Calculated properties

| formula | symmetry | method | result |
|---|---|---|---|
| TiSrBaGeO₆ | #216 | r2SCAN meta-GGA | cell volume 476.0 Å³; number of formula units Z 4 |
| Al₄InAsPSb₃ | #8 | DFT (PBEsol) | cell volume 535.8 Å³; number of formula units Z 2 |
| CoYGe | #62 | r2SCAN meta-GGA | cell volume (Z = 4) 214.4 Å³ |
| TiZnCuAgSe₄ | #82 | PET-OMat-S (machine-learned potential) | cell volume (16 atoms) 385.2 Å³ |
| InLaAg₂Si | #107 | DFT (PBEsol) | cell volume 213.6 Å³; number of formula units Z 2; volume per atom 21.36 Å³ |
| ZrSiC2 | P3m1 | rev-vdW-DF2 | cell volume 107.6 Å³; number of formula units Z 2; volume per atom 13.45 Å³ |
| Hf2Ti2CN3 | P3m1 | DFT (PBEsol) | cell volume 84.71 Å³; number of formula units Z 1; volume per atom 10.59 Å³ |
| 1T-PtSe₂ | - | r2SCAN+D3(BJ) | cell volume (3 atoms) 63.10 Å³ |
| Al₂RhNi | #160 | r2SCAN meta-GGA | cell volume (hexagonal axes, 12 atoms) 162.5 Å³ |
| InPS₂Se₂ | #1 | PET-OMat-S (machine-learned potential) | cell volume 170.3 Å³; number of formula units Z 1 |
| rock-salt AlSb | #225 | WC | cell volume (8 atoms) 185.2 Å³ |
| MgK₂SbI | #129 | r2SCAN meta-GGA | cell volume (10 atoms) 370.6 Å³; volume per atom 37.06 Å³ |
| Cs3KO | P63/mmc | DFT (PBEsol) | cell volume 614.3 Å³; number of formula units Z 2 |
| Ca2OSe | P4/nmm | r2SCAN meta-GGA | cell volume 185.1 Å³; number of formula units Z 2; volume per atom 23.14 Å³ |
| LaI₃ | #63 | MACE-MPA-0+D3(BJ) (machine-learned potential) | cell volume (Z = 4) 602.9 Å³ |
| TiMg₂SiO₆ | #146 | SevenNet-0+D3(BJ) (machine-learned potential) | cell volume (hexagonal axes) 286.3 Å³; number of atoms in the cell 30 |